Formula	Symmetry	Functional	Result
ordered PtSi0.5Ge1.5	P3m1, #156	DFT-LDA	unit cell volume (6 atoms) 124.7 Å³; volume per atom 20.79 Å³
LaPtSb	F-43m	r2SCAN meta-GGA	unit cell volume 319.9 Å³; number of atoms in the cell 12; volume per atom 26.66 Å³